When LaFeTeO6 (P-31c) is calculated with r²SCAN+U, the highest phonon frequency is 717 cm-1, the mean phonon frequency is 363 cm-1, the Debye temperature of the mean phonon frequency is 697 K, the widest phonon gap is 23 cm-1, the zero point energy is 67.6 meV/atom and the isochoric specific heat at 298 K is 0.406 J/(g K).

We ran DFT-r2SCAN on Sr2Mg(BO3)2 (C2/m) and found that its highest phonon frequency is 1385 cm-1, its highest longitudinal phonon frequency at gamma is 1385 cm-1, its mean phonon frequency is 478 cm-1, its Debye temperature of the mean phonon frequency is 917 K, its widest phonon gap is 246 cm-1 and its zero point energy is 88.9 meV/atom.

We ran r²SCAN+rVV10 on h-BN and found that its highest phonon frequency is 1623 cm-1, its highest longitudinal phonon frequency at gamma is 1623 cm-1, its mean phonon frequency is 840 cm-1, its Debye temperature of the mean phonon frequency is 1612 K, its widest phonon gap is 20 cm-1 and its zero point energy is 156.3 meV/atom. When it is measured, the Debye temperature is 598 K (hexagonal (h-BN)). When BN (cubic, zinc blende, F-43m) is measured, the zone-centre LO phonon is 1305 cm⁻¹ (298 K, Raman scattering).